When XeF4 (space group P21/c) is calculated with r²SCAN+rVV10, the CV at 50 K is 37.5 J/(mol K), the CV at 100 K is 66.5 J/(mol K), the CV at 200 K is 94.0 J/(mol K), the CV at 298 K is 107.0 J/(mol K), the CV at 600 K is 119.5 J/(mol K) and the CV at 1000 K is 123.0 J/(mol K). Experimentally, XeF4 (P21/c) has a heat capacity of 118 J/(mol K) (solid, 298 K).